- tetragonal RhPdH4 in P4/mmm: r²SCAN density of states at the Fermi level 0.20 per eV per atom